First-principles data

amorphous Si0.55B0.36Zr0.09O1.82 was studied in r2SCAN+rVV10 (remark: a learned potential made the glass; this method failed its lab check; its conductivities tend to be low), where its thermal conductivity (Allen-Feldman, 300 K) equals 0.669 W/(m·K) and its thermal diffusivity (300 K) equals 0.406 mm²/s.
Within r2SCAN meta-GGA, NdNi2Al3 (space group P6/mmm) is found to have an ω_p of 4.65 eV, an rms electron group velocity at E_F of 4.94 ×10⁵ m/s, a resistivity–mean free path product (ρλ) of 12.1 ×10⁻¹⁶ Ω m², an ω_p,min of 4.45 eV, a Drude plasma energy (maximum over directions) of 5.03 eV and a resistivity × MFP along the best axis of 12.0 ×10⁻¹⁶ Ω m².
Within r2SCAN meta-GGA, B2 NiGa (space group Pm-3m) is found to have an average net Bader charge per Ni atom of -0.34 e and an average net Bader charge per Ga atom of 0.34 e.
MgRh2IrO6 (space group R3) was studied in HSE06 hybrid DFT, where its computed band gap equals 1.8 eV.
Within vdW-DF2, Ga6Se3S2 (space group C2/m) is found to have an electronic density of states near the Fermi level (within about 0.4 eV) of 0.331 states/eV per atom.
Within r2SCAN+rVV10, amorphous Ge32Sb15Te53 (remark: a learned potential made the glass; its conductivities tend to be high) is found to have a Cahill-Pohl minimum thermal conductivity at 300 K of 0.27 W/(m·K), a high-temperature limit of the Cahill-Pohl minimum thermal conductivity of 0.28 W/(m·K), a compressional wave velocity of 2.41 km s⁻¹ and a shear-wave velocity V_S of 1.32 km s⁻¹.
Within r2SCAN+U, d-type potassium copper fluoride is found to have a nearest-neighbour bond length d(Cu–F) of 1.88 Å and a nearest-neighbour bond length d(K–F) of 2.85 Å.
Within r2SCAN+U, GaVO3 (space group Pnma) is found to have an average net Bader charge per Ga atom of 1.94 e, an average net Bader charge per V atom of 1.95 e and an average net Bader charge per O atom of -1.30 e.
The (001) surface of CuHg2AlTe4 (space group I-42m) was studied in r2SCAN meta-GGA, where its surface IP equals 5.0 eV.
A vacancy of Te next to interstitial H in zinc-blende CdTe (space group F-43m) was studied in HSE06 hybrid DFT (remark: shallow levels aren't counted), where its highest stable charge state equals 3 e and its most negative thermodynamically stable charge state equals -1 e.
Ta2Be (space group I4/mcm) was studied in r2SCAN+rVV10, where its compression modulus equals 200 GPa.
Ni3AuC (space group Pm-3m) was studied in r2SCAN meta-GGA, where its magnetic moment on the nickel atom equals 0.27 μ_B and its magnetic moment on the carbon atom equals 0.06 μ_B.
tetragonal ThOSe(001) on a cubic TiCoSb(100) substrate was studied in r2SCAN+rVV10, where its work of separation (WoS) equals 2.17 J m⁻², its closest atomic contact across the interface equals 2.40 Å and its interface dipole (ID) equals 1.01 eV.
CaTi2O4 (space group Cmcm) was studied in PBEsol+DMFT at 600 K, where its magnetic-ion character at the poorer band edge in DMFT, set to 0 if gapless or if a wide band determines the gap equals 0.00 %.
Ta4ZrNbW2Co4 (space group Amm2) was studied in DFT (PBEsol), where its lowest zone-centre optic mode frequency (negative when imaginary) equals 86.92 cm-1.
Within PBEsol+DMFT at 600 K with a fixed double counting, paramagnetic, CrMn7BeAl3B8 (space group Pmm2) (double counting: fixed, bands: pbesol, kelvin: 600) is found to have a PM-state E_gap (DMFT) of 0.0 eV, a ratio of the DMFT effective mass to the band mass of 1.74, a coefficient of the T-linear electronic heat capacity per formula unit in DMFT of 57.5 mJ/(mol K²), a maximum persistent local magnetic moment along one axis in the paramagnetic state (DMFT) of 0.72 μ_B and a max. local √⟨m_z²⟩ (DMFT) of 2.00 μ_B.
Mg2Ag2Ga (space group Cmc21) was studied in r2SCAN meta-GGA, where its mean atomic volume equals 18 Å³ per atom.
Within r2SCAN+rVV10 with HSE06 band edges, Pnma BaCO3(001) on P-3m1 SnS2(0001) is found to have a valence band step from SnS2 to BaCO3 of 0.85 eV and a conduction band step from SnS2 to BaCO3 of 4.84 eV.
Within r2SCAN+rVV10 shifted to the HSE06 gap, C14H12Cl2Cu2N6 (space group C2/c) is found to have a zero-frequency electronic refractive index of 1.97, a high-frequency dielectric constant of 3.88, a 589 nm refractive index of 2.10, a long-wavelength Δn of 0.522, a 589 nm birefringence of 0.670 and a direct absorption edge (α = 1 μm⁻¹) of 2.75 eV.
Within r2SCAN+rVV10 with HSE06 band edges, I4/mmm Bi2O2Se(112) on Pc Ag2ZnSiO4(010) is found to have a valence band step from Ag2ZnSiO4 to Bi2O2Se of 0.81 eV.
Within r2SCAN meta-GGA, Y6OsO12 (space group R-3) is found to have a m_n* parallel to the (001) plane of 6.5 m_0 and an electron effective mass along [001] of 7.2 m_0.
monoclinic ScTaO4(010) on a tetragonal LiOH(001) substrate was studied in r2SCAN+rVV10, where its work of separation (WoS) equals 0.961 J m⁻², its closest atomic contact across the interface equals 1.71 Å and its interface dipole (ID) equals 2.71 eV.
Ca2CoHfO6 (space group P21/c) was studied in r2SCAN+U, where its Co-projected spin moment magnitude from a calculation with spin-orbit coupling equals 1.00 μ_B.
Within r2SCAN+rVV10 with HSE06 band edges, zirconium at the lutetium position (Zr_Lu) in TlLuTe2 (space group R-3m) (in the growth that favours it most) is found to have a formation energy in the +1 charge state with the Fermi level at the valence band maximum of 0.25 eV, a formation energy in the 0 charge state with the Fermi level at the valence band maximum of 0.47 eV and a formation energy in the -1 charge state with the Fermi level at the valence band maximum of 1.08 eV.
Ga2SbP (space group I-42d) was studied in r2SCAN meta-GGA, where its ab-plane hole mass equals 0.40 m_0 and its c-axis hole effective mass equals 0.30 m_0.
FeNiP (space group P4/nmm) was studied in r2SCAN meta-GGA, where its V_zz(Fe) equals -1.42 ×10²¹ V/m², its EFG asymmetry (Fe) equals 0.00, its V_zz(Ni) equals -2.04 ×10²¹ V/m², its EFG asymmetry (Ni) equals 0.00, its absolute value of the nuclear quadrupole coupling constant of nickel equals 7.98 MHz and its Ni NQR frequency ν_NQR (highest line) equals 3.99 MHz.
Within r2SCAN meta-GGA, BaAg6As2 (space group P4/mmm) (remark: metallic, and in good metals electrons carry most of the heat) is found to have a B/G of 2.99, a longitudinal sound velocity of 3.30 km s⁻¹, a transverse elastic wave velocity v_t of 1.59 km s⁻¹, an average elastic wave velocity v_m of 1.78 km s⁻¹, a Debye temperature (Θ_D) of 192 K and a minimum lattice thermal conductivity κ_min of 0.47 W/(m·K).
Within HSE06 hybrid DFT, Mg7HgO8 (space group Pmmm) is found to have a computed min. direct gap of 3.851 eV.
C10H6Tl2F4N4 (space group C2/m) (at 3 GPa) was studied in r2SCAN+D3(BJ) (remark: doubtful), where its hole effective mass (harmonic mean over directions) equals 2.116 m_0.
Within r2SCAN+rVV10, PdC4N2H6Br2 (space group P21/c) is found to have a B/G of 3.02, a longitudinal sound velocity of 2.48 km s⁻¹, a transverse elastic wave velocity v_t of 1.19 km s⁻¹, an average elastic wave velocity v_m of 1.34 km s⁻¹, a Debye temperature (Θ_D) of 164 K and a minimum lattice thermal conductivity κ_min of 0.46 W/(m·K).
Within r2SCAN+rVV10, K3TlBr4 (space group I4/mmm) is found to have a nearest-neighbour bond length d(K–Br) of 3.24 Å and a nearest-neighbour bond length d(Tl–Br) of 3.28 Å.
Within r2SCAN+rVV10, monoclinic AlGa3N4(010) [wurtzite (11-20)] on a tetragonal InGaP2(100) [zincblende (110)] substrate is found to have a work of separation (WoS) of 1.21 J m⁻², a closest atomic contact across the interface of 1.79 Å and an interface dipole (ID) of -0.38 eV.